Computed values

Calculations on the scandium indium aluminum oxide ScInAl₂O₆ [R3] with GGA-PBEsol yield a unit cell volume (hexagonal axes) of 299.7 Å³ and a number of atoms in the cell of 30.

Calculations on NbCu₃Po₄ [P-43m] with r²SCAN yield a unit cell volume of 226.7 Å³ and a number of atoms in the cell of 8.